DFT results

r2SCAN+U+rVV10 gives Cu2O(SeO3) in Cc a V/N of 12.2 Å^3/atom.

hybrid DFT (HSE06) predicts that the (100) surface plane of trirutile zinc tantalate (7.1 Å slab) has a surface ionisation energy of 8.56 eV.

r2SCAN+D3(BJ)-ATM gives YAlCO in R-3m, #166 a computed direct gap Eg,dir of 1.411 eV.

MGGAC gives Au substituting for Ge in A15 Nb3Ge in Pm-3n (1 in 8) a D(E) averaged from about 0.4 eV below to about 0.4 eV above EF of 0.997 states/eV per atom.

r2SCAN+rVV10 and r2SCAN predicts that Tl3NbS4 in I-43m, #217 has a largest longitudinal piezoelectric stress constant of 0.58 C/m2, an unsigned hydrostatic piezo coefficient dh of 0.0 pC/N and a largest squared electromechanical coupling coefficient for thickness vibration of 6.5 %.

DFT (r2SCAN) predicts that Fe2GaGe in Fm-3m, #225 (remark: without LO-TO splitting) has a highest-frequency Γ mode without LO–TO splitting of 253 cm^-1.

DFT (r2SCAN) predicts that the (101) surface plane of Sr2MnNbO6 in I4/m, #87 (top layer O, then Mn) has a WF of 5.54 eV.

DFT (r2SCAN) gives MgIrZnSi in P63mc, #186 a resistivity × MFP, worst axis of 136 ×10⁻¹⁶ Ω m².